Computed values

Crystal  Space group  Case  Functional  Remark  Result
GeHfO3  R3m, #160  -  PET-OMAD-S+D3(BJ) (machine-learned potential)  -  bulk modulus 126 GPa
HfZrPt2Ga4  Amm2, #38  P = 16 GPa  r2SCAN  -  lowest optical phonon at the zone centre (negative if imaginary) 89.26 cm⁻¹
Pb27AuTi2O33  P1  -  r2SCAN+rVV10  -  density 9.36 g/cm³; energy above competing phases 80 meV/atom; cohesive energy 4.40 eV/atom
hexagonal BaAg5(11-21)/cubic BeS(110) junction  -  -  r2SCAN+rVV10  this method failed a lab check: work of separation  work of separation 0.565 J/m²
Pt3Bi4  C2/m, #12  -  r2SCAN+rVV10  -  resistivity times mean free path along worst axis 21.9 ×10⁻¹⁶ Ω m²
C2H2N10Rb2  P21/c  -  r2SCAN+rVV10  -  electron mass (at 15° from the normal to the bc plane) 6.2 m_e; electron mass (along b) 12 m_e; electron mass (at 15° from c) 12 m_e
Al4BNP4  R3m  -  PBEsol  doubtful  mean electron mass 0.23 m_e
Rb7Au5O2  Immm  electrons  r2SCAN + spin-orbit coupling  The undoped crystal's own electrons and holes change the coefficient by 10 μV/K or more up to 10¹⁸ per cm³ at 900 K, and the second set's often at heavier doping and lower temperature too. Those values hang on the gap, and on giving electrons and holes the same relaxation time. r2SCAN usually makes a gap too narrow  Seebeck coefficient at 300 K (doping 1e+18 per cm³) -384 μV/K; Seebeck coefficient at 300 K (doping 1e+19 per cm³) -196 μV/K; Seebeck coefficient at 300 K (doping 1e+20 per cm³) -64 μV/K; Seebeck coefficient at 300 K (doping 1e+21 per cm³) -23 μV/K